1. intermetallic LuNiGa2 in Cmcm, No. 63: r²SCAN net magnetization 0.00 μB/atom
2. sodalite-type Li4Be3P3O12Br: r²SCAN shifted to the HSE06 gap refractive index n (λ → ∞) 1.58, optical permittivity ε_opt 2.49, 589 nm refractive index 1.59, Vd 75, energy at which direct absorption first reaches 1 per micrometre 7.52 eV, calculated E_onset − Eg 0.02 eV